DFT results

Crystal	Symmetry	Case	Method	Remark	Result
orthorhombic K3H2F	Immm, #71	at 1.5 GPa	SG4	-	lowest optical phonon at the zone centre (negative if imaginary) 101.2 cm⁻¹; mean electronic relative permittivity 2.554; long-wavelength refractive index (mean over directions) 1.598
orthorhombic Au4Al	Cmmm, #65	-	DFT (r2SCAN)	-	elastic constant (C11) 161 GPa; elastic constant (C12) 121 GPa; elastic constant (C13) 96.7 GPa; elastic constant (C22) 174 GPa; elastic constant (C23) 117 GPa; elastic constant (C33) 159 GPa
Rb7H5Se	Cmcm	-	r²SCAN+rVV10	-	electron density of states mass 1.9 m_e; effective density of conduction states at 300 K 6.5e+19 per cm³; distance to the next conduction band 0.00 eV; hole mass 2.1 m_e; hole density of states mass 5.5 m_e; effective density of valence states at 300 K 3.2e+20 per cm³
KNdSiS4	P21	at 600 K	r²SCAN+rVV10	-	lattice thermal conductivity within one 100 nm grain (a) 0.61 W/(m K); lattice thermal conductivity within one 100 nm grain (b) 0.65 W/(m K); lattice thermal conductivity within one 100 nm grain (c) 0.39 W/(m K)
monoclinic Fe2O3·5H2O	C2, #5	-	r²SCAN+U+rVV10	-	largest atomic moment 3.67 μB; magnetisation 0.00 T; lead of parallel spins over the best other order -300 meV per magnetic atom
orthorhombic CaTi3O7	Pnma, #62	-	r²SCAN + spin-orbit coupling	-	valence spin splitting 0.00 meV; valence spin splitting coefficient α 0.00 eV Å; conduction spin splitting 0.00 meV; conduction spin splitting coefficient α 0.00 eV Å
rhombohedral Co4CuAl5	R-3m, #166	under biaxial strain of +3% in the (0001) plane, other dimensions fixed	DFT-PBEsol	-	density of states within about 0.2 eV of the Fermi level 0.601 states/eV per atom; energy relative to the unstrained cell 26.98 meV/atom; mean in-plane stress, positive in tension 11.58 GPa
MgIn2SnO6	R3	holes	r²SCAN + spin-orbit coupling	-	Seebeck coefficient at 600 K (doping 1e+18 per cm³) 826 μV/K; Seebeck coefficient at 600 K (doping 1e+19 per cm³) 628 μV/K; Seebeck coefficient at 600 K (doping 1e+20 per cm³) 430 μV/K; Seebeck coefficient at 600 K (doping 1e+21 per cm³) 233 μV/K
Rb3CdH5	I4/mcm	-	PET-MAD-S 1.6 (machine-learned potential)	-	volume 21.1 Å³/atom
tetragonal HfNbNi14	P4/mmm, #123	-	DFT (r2SCAN)	-	states at the Fermi level per eV per atom of its element (Hf 5d) 0.15; states at the Fermi level per eV per atom of its element (Nb 4d) 0.36; states at the Fermi level per eV per atom of its element (Ni 3d) 0.70
triclinic LiTaO3	P-1, #2	conduction-band electrons	r²SCAN + spin-orbit coupling	The electrons are so heavy that they may hop rather than move in bands, which the calculation assumes	highest power factor over relaxation time (300 K) 20 ×10¹⁰ W/(m K² s); highest power factor over relaxation time (600 K) 22 ×10¹⁰ W/(m K² s); highest power factor over relaxation time (900 K) 21 ×10¹⁰ W/(m K² s)
tetragonal Hf2VNi9	P4/mmm, #123	-	r²SCAN + spin-orbit coupling	-	orbital moments (spins along c, V) -0.015 μB
tetragonal Na2TaPN4	I-4, #82	-	DFT (r2SCAN)	-	electron density of states mass 1.1 m_e; effective density of conduction states at 300 K 2.8e+19 per cm³; distance to the next conduction band 0.84 eV; hole mass 2.3 m_e; hole density of states mass 6.5 m_e; effective density of valence states at 300 K 4.2e+20 per cm³
orthorhombic VRu3P2	Pmc21, #26	-	DFT (r2SCAN)	-	states at the Fermi level 0.26 per eV per atom
monoclinic Hg4SiS6	Cc, #9	-	DFT (r2SCAN)	-	electron density of states mass 0.14 m_e; effective density of conduction states at 300 K 1.3e+18 per cm³; distance to the next conduction band 1.36 eV; hole mass 1.8 m_e; hole density of states mass 3.2 m_e; effective density of valence states at 300 K 1.4e+20 per cm³
hexagonal Bi2Si3O9	P63/m, #176	-	DFT (r2SCAN)	-	mean electron effective mass 0.90 m_e